Calculated properties

We ran r²SCAN+U+rVV10 shifted to the HSE06 gap on CsBiMn$_2$Br$_8$ in R32 and found that its E$_{onset}$ (direct absorption, α = 1/μm) is 3.31 eV, its theoretical onset energy in excess of the band gap E$_g$ is 0.07 eV, its E$_{onset}$ (direct absorption, α = 10/μm) is 3.53 eV, its direct absorption coefficient at 589 nm is 0.00 per μm and its ideal solar cell efficiency η (thickness L = 0.5 μm, direct absorption) is 2.1 %.
We ran r²SCAN+U+rVV10 shifted to the HSE06 gap on Tl2MnCrBr6 in I4/m, no. 87 and found that its E$_{onset}$ (direct absorption, α = 1/μm) is 3.88 eV, its theoretical onset energy in excess of the band gap E$_g$ is 1.16 eV, its E$_{onset}$ (direct absorption, α = 10/μm) is 4.11 eV, its direct absorption coefficient at 589 nm is 0.00 per μm and its ideal solar cell efficiency η (thickness L = 0.5 μm, direct absorption) is 0.9 %.
We ran r²SCAN+rVV10 shifted to the HSE06 gap on NbH10C4OS2Cl3 in P1 and found that its E$_{onset}$ (direct absorption, α = 1/μm) is 3.25 eV, its theoretical onset energy in excess of the band gap E$_g$ is 0.09 eV, its E$_{onset}$ (direct absorption, α = 10/μm) is 3.84 eV, its direct absorption coefficient at 589 nm is 0.00 per μm and its ideal solar cell efficiency η (thickness L = 0.5 μm, direct absorption) is 1.2 %.
We ran r²SCAN shifted to the HSE06 gap on RbNaPdF6 in P312 and found that its E$_{onset}$ (direct absorption, α = 1/μm) is 4.76 eV, its theoretical onset energy in excess of the band gap E$_g$ is 0.05 eV, its E$_{onset}$ (direct absorption, α = 10/μm) is 6.46 eV, its direct absorption coefficient at 589 nm is 0.00 per μm and its ideal solar cell efficiency η (thickness L = 0.5 μm, direct absorption) is 0.0 %.
When CaPO$_3$F·2H$_2$O in P$\bar{1}$ is calculated with r²SCAN+rVV10 shifted to the HSE06 gap, the E$_{onset}$ (direct absorption, α = 1/μm) is 8.00 eV, the theoretical onset energy in excess of the band gap E$_g$ is 0.80 eV, the E$_{onset}$ (direct absorption, α = 10/μm) is 9.10 eV, the direct absorption coefficient at 589 nm is 0.00 per μm and the ideal solar cell efficiency η (thickness L = 0.5 μm, direct absorption) is 0.0 %.
We ran r²SCAN+rVV10 shifted to the HSE06 gap on C$_{24}$H$_{32}$N$_8$O$_6$S$_2$ in P$\bar{1}$ and found that its E$_{onset}$ (direct absorption, α = 1/μm) is 4.42 eV, its theoretical onset energy in excess of the band gap E$_g$ is 0.00 eV, its E$_{onset}$ (direct absorption, α = 10/μm) is 4.47 eV, its direct absorption coefficient at 589 nm is 0.00 per μm and its ideal solar cell efficiency η (thickness L = 0.5 μm, direct absorption) is 0.0 %.
When C2H3AgN3O4Re in P-1 is calculated with r²SCAN+rVV10 shifted to the HSE06 gap, the E$_{onset}$ (direct absorption, α = 1/μm) is 4.09 eV, the theoretical onset energy in excess of the band gap E$_g$ is 0.07 eV, the direct absorption coefficient at 589 nm is 0.00 per μm and the ideal solar cell efficiency η (thickness L = 0.5 μm, direct absorption) is 0.0 %.
We ran r²SCAN+U shifted to the HSE06 gap on kukharenkoite-(Ce) (Ba$_2$Ce(CO$_3$)$_3$F) and found that its E$_{onset}$ (direct absorption, α = 1/μm) is 6.71 eV, its theoretical onset energy in excess of the band gap E$_g$ is 1.96 eV, its E$_{onset}$ (direct absorption, α = 10/μm) is 8.45 eV, its direct absorption coefficient at 589 nm is 0.00 per μm and its ideal solar cell efficiency η (thickness L = 0.5 μm, direct absorption) is 0.0 %.